DFT results

r2SCAN meta-GGA predicts that Ir2Se3 (iridium selenide) (space group No. 167) has a modulus of elasticity in shear of 77.4 GPa, a Young modulus of 198 GPa, a Poisson's ratio ν of 0.28, a ρ_calc of 10.8 g cm⁻³, a bulk modulus (K) of 148 GPa and a universal elastic anisotropy index of 0.63. r2SCAN meta-GGA predicts that the Ca-Au-In compound CaAu5In (space group No. 119) has a bulk modulus of 106 GPa.